DFT results

Y₄GeBi₂ [No. 122] by r²SCAN+rVV10 → states at the Fermi level per eV per atom of its element (Y 4d) 0.51, states at the Fermi level per eV per atom of its element (Ge 4s) 0.003, states at the Fermi level per eV per atom of its element (Ge 4p) 0.079, states at the Fermi level per eV per atom of its element (Bi 6s) 0.006, states at the Fermi level per eV per atom of its element (Bi 6p) 0.065
Ga₈FeLu₂ [No. 123] by DFT (r2SCAN) → states at the Fermi level per eV per atom of its element (Lu 5d) 0.33, states at the Fermi level per eV per atom of its element (Lu 4f) 0.005, states at the Fermi level per eV per atom of its element (Fe 3d) 0.89, states at the Fermi level per eV per atom of its element (Ga 4s) 0.057, states at the Fermi level per eV per atom of its element (Ga 4p) 0.17
Zr₂Mg [No. 166] by DFT (r2SCAN) → states at the Fermi level per eV per atom of its element (Zr 4d) 0.58
InIr₄La₂Ge₃ [No. 115] by DFT (r2SCAN) → states at the Fermi level per eV per atom of its element (Ge 4p) 0.42